Calculated properties

r2SCAN gives Y2NiPt4Ga3 (P-4m2) a mean Bader charge (Y) of 1.85 e, a mean Bader charge (Ni) of 0.02 e, a mean Bader charge (Pt) of -1.26 e and a mean Bader charge (Ga) of 0.44 e.